DFT results

La3Mo4O16F (P-1), antisite O on the F sublattice (OF) by hybrid DFT (HSE06) (remark: further charges may be stable) -> (+1/-1) level relative to the valence band maximum 1.98 eV, (+1/-1) level's depth below the conduction band minimum 3.11 eV
Mg2Cr5C3 (R-3m) by DFT (r2SCAN) -> theoretical density 4.56 g cm⁻³, energy above the convex hull of competing phases 87 meV per atom, cohesive energy 4.29 eV atom⁻¹, D(E_F) 0.47 per eV per atom